| Formula | Symmetry | Functional | Net moment per formula unit [μB] |
|---|---|---|---|
| Sr3MoO6 | Cmc21 | r2SCAN | 0.00 |
| Ca2AsH | Cmcm | HSE06 | 0.00 |